DFT results

[hybrid DFT (HSE06)] SnPbSi₂O₈ (Cmm2): average electron effective mass = 0.29 m_e
[DFT (r2SCAN)] Ag₂FeGeSe₄ (Pmn2₁): average electron effective mass = 0.49 m_e
[r2SCAN+rVV10] PdPaF₆ (P-1): average electron effective mass = 8.30 m_e
[DFT (r2SCAN)] ordered Mg₀.₂₅Cd₀.₇₅SeO₃ (P-1): average electron effective mass = 1.90 m_e
[DFT (r2SCAN)] RbK2GeF8 (P2/m): average electron effective mass = 34.00 m_e
[r2SCAN+rVV10] MgTeO₃·6H₂O (R3): average electron effective mass = 2.10 m_e
[hybrid DFT (HSE06)] Rb₃Ag₃Sb₂ (R-3m): average electron effective mass = 0.34 m_e
[DFT-LDA] ordered Sr₃Al₂As₂.₅P₁.₅ (P1): average electron effective mass = 0.59 m_e
[r2SCAN+rVV10] C₂₂H₂₀Mn₂N₄O₁₂P₂ (P-1): average electron effective mass = 13.00 m_e
[DFT (r2SCAN)] Ba₈Al₁₀O₅(BO₃)₁₂ (P-1): average electron effective mass = 0.56 m_e
[DFT (r2SCAN)] CsGaHP₃O₁₀ (C2): average electron effective mass = 0.50 m_e
[r2SCAN+U] NaLiMnCl₄ (Imma): average electron effective mass = 2.80 m_e
[r2SCAN+rVV10] C₆H₁₄S₂Te (P-1): average electron effective mass = 1.30 m_e
[DFT (r2SCAN)] NaLa2GaS5 (Cmc21): average electron effective mass = 0.69 m_e
[DFT (r2SCAN)] BaAl2O4 (P6322): average electron effective mass = 0.47 m_e
[DFT (r2SCAN)] LaInPo₂ (Amm2) (remark: doubtful: the gap is so narrow that the bands may be inverted): average electron effective mass = 0.13 m_e
[mBJ] pyrite-type SiN₂, +2.4% biaxial strain parallel to (001), zero out-of-plane strain: average electron effective mass = 0.60 m_e
[r2SCAN+rVV10] FrK₂TaTe₄ (I-42m): average electron effective mass = 0.86 m_e
[DFT (r2SCAN)] ordered CdSn₀.₅Si₀.₅P₂ (I-4): average electron effective mass = 0.17 m_e
[DFT (r2SCAN)] Pr₂Fe₂O₃Se₂ (I4/mmm): average electron effective mass = 30.00 m_e
[DFT (PBEsol)] TiFeIrAl (F-43m) (remark: doubtful: the gap is so narrow that the bands may be inverted): average electron effective mass = 0.34 m_e
[r2SCAN+rVV10] C₁₂H₁₂Ho₂N₂O₁₆ (P-1): average electron effective mass = 8.50 m_e
[r2SCAN+D3(BJ)] C₄Br₂F₆Te (C2/c), under 6 GPa pressure: average electron effective mass = 2.33 m_e
[DFT (r2SCAN)] Zr₂Pt₂GaSb (I-42d): average electron effective mass = 1.00 m_e